HSE06 predicts that Ca4TeSeF4 in Cmmm has a minimum optical phonon frequency ω_min at the Γ point (imaginary modes negative) of 73.25 1/cm.
r²SCAN+rVV10 gives C20H16Cl2N2O4Zn2 in P-1 an elastic constant C24 of -26.7 GPa, an elastic constant C25 of -5.5 GPa, an elastic constant C26 of 2.1 GPa, an elastic constant C34 of -5.7 GPa, an elastic constant C35 of -1.6 GPa and an elastic constant C36 of 0.4 GPa.
r2SCAN predicts that YMgAl4 in Immm has an ε″ (interband, 3 eV) of 20 and an ε″ (interband, 5 eV) of 5.3.
rMS-RPBEl gives a Hf dopant on a Zr site (HfZr) (site 1 of 2) in Zr3MoRu2Si3 in Cm (1 in every 9 substituted) a density of states N(E) averaged over approximately EF ± 0.4 eV of 0.356 states/eV per atom.
r2SCAN predicts that Y2CuAu in Amm2 has a C_abs/V of a small sphere in water (400–700 nm) of 30 μm²/μm³ and a C_abs/V of a small sphere in water (700–1350 nm) of 5.6 μm²/μm³.
r2SCAN predicts that Pb2HfO6 in P4_2/mnm has a cell volume per atom of 13.6 A^3/atom.
r2SCAN predicts that PrRu2Ge2 in I4/mmm has a size of the Ge NMR quadrupolar coupling CQ of 39.3 MHz and a frequency of the uppermost Ge NQR line of 6.55 MHz.
r²SCAN+rVV10 gives EuCd2Sb2 in P-3m1 a 5d-projected local density of states at the Fermi level per eV per europium atom of 0.037, a 4f-projected local density of states at the Fermi level per eV per europium atom of 0.12, a 4d-projected local density of states at the Fermi level per eV per cadmium atom of 0.001, a 5s-projected local density of states at the Fermi level per eV per antimony atom of 0.006 and a 5p-projected local density of states at the Fermi level per eV per antimony atom of 0.038.
HSE06 gives La24Al7VO48 in Cm a formation energy from the elements of -3.46 eV per atom.
r²SCAN+rVV10 gives Cu2MoTe4 in I-42m (no spin) a cell volume per atom of 27.6 A^3/atom.
HSE06 gives a N dopant on a S site (NS) in beta-GaS in P6_3/mmc a (0/-) charge transition level above the VBM of 0.58 eV and a (0/-) charge transition level below the CBM of 1.82 eV.
r2SCAN gives a (102) slab of LaPdAsO in P4/nmm (slab: large) a ΔE_ads(CO) at the r²SCAN level of -0.56 eV.
r2SCAN gives CaCd2TeO6 in P2_1/c a distance to the convex hull of 3 meV/atom, an E_coh of 4.10 eV per atom, a calculated density of 6.37 g/cm^3 and a formation energy E_f calculated with spin–orbit coupling (SOC) of -1.739 eV per atom.
r2SCAN predicts that Cu3AgPb2Te6 in P1 (under uniaxial strain of +3% in the [001] direction) (remark: doubtful) has a distance from Te to its farthest first-shell neighbor of 3.019 Å.
r²SCAN+D3(BJ) predicts that C3S8 in P-1 (pressurized to 3 GPa) has a minimum optical phonon frequency ω_min at the Γ point (imaginary modes negative) of 54.12 1/cm.
PBEsol gives La4YLiS8 in I-4 a mean clamped-ion dielectric constant of 8.280, a long-wavelength index of refraction (isotropic average) of 2.877 and a ne − no of 0.046.
r2SCAN predicts that BiAmV2O8 in I-4m2 has a largest sphere-integrated spin magnetic moment of 5.43 Bohr magnetons.
r2SCAN predicts that Nb5Ni in Cmmm has a 4d-projected local density of states at the Fermi level per eV per niobium atom of 0.70 and a 3d-projected local density of states at the Fermi level per eV per nickel atom of 0.72.
r²SCAN+U predicts that Fe3Sb4O6F6 in R3m has a cell volume per atom of 15.0 A^3/atom.
r2SCAN predicts that Fe2NiAuN in P4/mmm has a main component Vzz of the EFG tensor at Fe of -4.48 ×10²¹ V/m², an EFG asymmetry parameter η at the Fe site of 0.77, a main component Vzz of the EFG tensor at Ni of 2.94 ×10²¹ V/m², an EFG asymmetry parameter η at the Ni site of 0.03, a size of the Ni NMR quadrupolar coupling CQ of 11.5 MHz and a frequency of the uppermost Ni NQR line of 5.76 MHz.
r2SCAN predicts that a (001) slab of Mg6Pd in Cmcm (Mg-terminated, with 2 Mg beneath) has a work function of 3.83 eV.
r²SCAN+U+rVV10 gives Tl2CrCl6 in Fm-3m a NN Cr–Cl separation of 2.30 Å and a NN Tl–Cl separation of 3.36 Å.
r2SCAN predicts that Y2Ge2O7 in P4_32_12 (calculated at 300 K) has a third- to second-order force ratio F3/F2 in percent at classical thermal displacements of 15, a percent of heat-carrying phonon scattering due to four-phonon processes of 9 and a percentage of lattice thermal conductivity from wave-like tunnelling of 14.
r2SCAN gives CaCo2SiSb in I4mm (remark: without LO-TO splitting) a highest Γ-point phonon frequency of 388 1/cm.